{"compound": "Im-3m Nb(111) on P63/mmc ZrNi3(0001)", "method": "r²SCAN+rVV10", "work of separation per unit area [J m-2]": 3.72, "d_min (film–substrate) [Å]": 2.47, "contact potential difference Φ(Nb) − Φ(ZrNi₃) [eV]": -0.95}
{"compound": "Cu₂MgSiSe₄ (010) [Pmn2₁] deposited on CdS (101̄0) [P6₃mc]", "method": "r²SCAN+rVV10", "work of separation per unit area [J m-2]": 0.813, "d_min (film–substrate) [Å]": 2.26, "interface dipole barrier [eV]": -0.443}
{"compound": "interface between Cd (0001) and Sc₂Si₂O₇ (111)", "method": "r²SCAN+rVV10", "remark": "this method failed a lab check: a work of adhesion's change between two substrates", "interface separation energy [J m-2]": 0.49, "work of adhesion (lesser of the work of separation and twice the metal surface energy) [J m-2]": 0.49, "contact angle θ [degrees]": 86}
{"compound": "Pbcm CaNb2O4(100) on Pa-3 RuSe2(100)", "method": "r²SCAN+rVV10", "work of separation per unit area [J m-2]": 1.16, "d_min (film–substrate) [Å]": 2.64, "interface dipole barrier [eV]": -0.97}
{"compound": "MgS (100) [Fm3̄m] deposited on CdP₂ (100) [Pna2₁]", "method": "r²SCAN+rVV10", "work of separation per unit area [J m-2]": 0.557, "d_min (film–substrate) [Å]": 2.72, "interface dipole barrier [eV]": -0.318}
{"compound": "interface between Bi (0001) and Sc₂Si₂O₇ (111)", "method": "r²SCAN+rVV10", "remark": "this method failed a lab check: a work of adhesion's change between two substrates", "interface separation energy [J m-2]": 0.31, "work of adhesion (lesser of the work of separation and twice the metal surface energy) [J m-2]": 0.31, "contact angle θ [degrees]": 90}
{"compound": "NiGe (001) [Pnma] deposited on Sb₂Te₃ (0001) [R3̄m]", "method": "r²SCAN+rVV10", "remark": "this method failed a lab check: work of separation", "work of separation per unit area [J m-2]": 0.61}
{"compound": "PbBi₂S₄ (001) [Pnma] deposited on CdTe (110) [F4̄3m]", "method": "r²SCAN+rVV10", "work of separation per unit area [J m-2]": 0.240, "d_min (film–substrate) [Å]": 2.75, "interface dipole barrier [eV]": 0.111}